DFT results

r2SCAN with HSE06 band edges run on Cu4SnP10 in R3m, H interstitial defect (H_i), under the most favorable growth conditions for the defect finished: formation energy E_f of the defect with charge +1 for a Fermi level at the top of the valence band = 0.66 eV, formation energy E_f of the defect with charge 0 for a Fermi level at the top of the valence band = 1.43 eV, formation energy E_f of the defect with charge -1 for a Fermi level at the top of the valence band = 2.37 eV
PBEsol+D3(BJ) run on chalcopyrite silver aluminum disulfide in I-42d, +2.4% isotropic strain within the (001) plane finished: ΔE vs. the undeformed cell = 4.350 meV/atom, ⟨σ∥⟩ (tension positive) = 1.363 GPa
r²SCAN run on Cu3TaTeSe3 in R3m, evaluated at temperature T = 300 K finished: phononic part of the thermal conductivity for heat flow along the crystallographic a axis = 4.3 W/m-K, phonon thermal conductivity along b = 4.3 W/m-K, κL,c = 4.7 W/m-K
r²SCAN run on Y4NiAl in P21/m finished: spectral reflectance R(λ) at 450 nm = 50 %, spectral reflectance R(λ) at 550 nm = 53 %, spectral reflectance R(λ) at 633 nm = 53 %, spectral reflectance R(λ) at 650 nm = 53 %
r²SCAN run on LaAgGa in C2/m finished: bandwidth of hyperbolic dispersion = 0.00 eV, ⟨ε2^inter⟩ (800–2500 nm) = 29
r2SCAN+rVV10 run on MgScInI6 in P312 finished: principal EFG component Vzz at the I site = -20.9 ×10²¹ V/m², η of the EFG at I = 0.37, magnitude of CQ(I) = 348 MHz, highest I NQR frequency = 102 MHz
HSE06 run on SrGa4Se7 in Pc finished: computed bandgap = 2.62 eV
r²SCAN run on zinc(II) oxide, Cu–Na complex (Cu_Zn–Na_Zn) finished: trap level Et − Ev (1-/0) = 0.42 eV